tetragonal V2Ti2HfN5 (110) surface in I4/mmm, tetragonal, t_film = 8.5 Å
functional: DFT-PBEsol
work function: 3.0 eV

layered perovskite TiYNaO4 in Pbcm, orthorhombic
functional: DFT (r2SCAN)
field gradient Vzz (Ti): -1.30 ×10²¹ V/m²
field gradient's asymmetry (Ti): 0.83
quadrupole coupling size (Ti): 7.74 MHz
highest NQR line (Ti): 1.54 MHz

TlLiCu2Br4 in I222
functional: DFT (LDA)
remark: doubtful
mean electron effective mass: 0.94 electron masses

tetragonal SnAcKO4 in I4mm, tetragonal
functional: DFT (r2SCAN)
electron mass (in the ab plane): 0.36 m_e
electron mass (along c): 0.58 m_e

orthorhombic CdBa2Se3 in Pnma, orthorhombic
functional: r2SCAN and r2SCAN+rVV10
static dielectric constant: 12

rhombohedral Mg5Sc2N in R-3m, rhombohedral
functional: DFT (r2SCAN)
bulk modulus: 55 GPa

cubic PbPu3H in Pm-3m, cubic
functional: DFT (r2SCAN)
permittivity at 633 nm (ε1): 3.3
permittivity at 633 nm (ε2): 24

MgO in Fm-3m, F on O's site next to Sc on Mg's site
functional: DFT (r2SCAN)
binding energy (positive if they attract) (F_O(+1) + Sc_Mg(+1) → F_O–Sc_Mg(+2)): -0.71 eV
binding energy (positive if they attract) (F_O(+1) + Sc_Mg(0) → F_O–Sc_Mg(+1)): 0.04 eV

GeSeS in Pmm2
functional: r2SCAN+rVV10
field gradient Vzz (Ge): -0.52 ×10²¹ V/m²
field gradient's asymmetry (Ge): 0.45
quadrupole coupling size (Ge): 2.49 MHz
highest NQR line (Ge): 0.407 MHz
field gradient Vzz (Se): -49.2 ×10²¹ V/m²
field gradient's asymmetry (Se): 0.33

(Zr0.61Hf0.39)O2 glass
functional: r2SCAN+rVV10
remark: a learned potential made the glass
density: 7.032 g/cm³
Young's modulus: 141.954 GPa
mean coordination of the cations: 6.535
mean bond length: 2.123 Å
formation energy: -3.684 eV/atom

D019 Al3Ti
functional: DFT (r2SCAN)
resistivity at 300 K: 23 μΩ cm
measured: Al3Ti (phase not stated): resistivity = 16.5 μΩ cm (fused sample)

Zr2PTe2 (2L)
functional: r2SCAN+rVV10
normal stiffness: 51.7 GPa/nm
shear stiffness: 19.1 GPa/nm
gap between the layers' outermost nuclei: 3.271 Å